DFT results

Formula; Symmetry; System; Method; Hole mass mh at the G_0W_0 level (min. over directions) [m_0]; Maximum directional hole effective mass (G₀W₀) [m_0]; Assured hole DOS mass mdh from single-shot GW [m_0]; G0W0 Fermi surface complexity factor for holes; Assured hole complexity factor (G0W0)
Zr3SnO8; P2; start: r²SCAN, carriers: holes; G₀W₀@r2SCAN; 1.91; 6.03; 4.64; 2.5; 2.1